Within DFT-r2SCAN, BaCO3 in R3m is found to have a rms displacement along one axis at 298 K (Ba) of 0.097 Å, a rms displacement along one axis at 298 K (C) of 0.098 Å and a rms displacement along one axis at 298 K (O) of 0.122 Å.

Ag2Nb4O11 in Cc was studied in DFT-r2SCAN, where its rms displacement along one axis at 298 K (Ag) equals 0.147 Å, its rms displacement along one axis at 298 K (Nb) equals 0.077 Å and its rms displacement along one axis at 298 K (O) equals 0.093 Å.